DFT results

Task: estimate the r²SCAN with HSE06 band edges result for the point defect Ti_Ta in SrTaF7 (space group P2_1/m).
Answer: unpaired electron count at charge +1 0.00, unpaired electron count at charge 0 1, unpaired electron count at charge -1 0.00 and unpaired electron count at charge -2 1

Q: What does r²SCAN+rVV10 and r²SCAN give for aluminum thiophosphate (space group P222)?
A: The dimensionless Fröhlich hole–phonon coupling constant is 1.19, the E_b (hole polaron) is 68 meV, the hole effective mass including the polaron correction is 2.1 mₑ and the effective longitudinal optical phonon frequency is 57 meV.